Na2NiS2 [Ibam] was studied in HISS (remark: not the ground state; doubtful: it relaxed to a cell whose proportions differ from the given one's by over 8%), where its magnetic moment equals 0.40 Bohr magnetons per atom.